{"formula": "ZrCd2", "sg": "I4/mmm", "case": "+1.5% (001) biaxial strain", "xc": "DFT-PBE", "lowest zone-centre optic mode frequency (negative when imaginary) [cm-1]": 87.22}
{"formula": "Mo2CSi", "sg": "P-6m2", "xc": "PET-OMAD-S (machine-learned potential)", "lowest zone-centre optic mode frequency (negative when imaginary) [cm-1]": 198.2}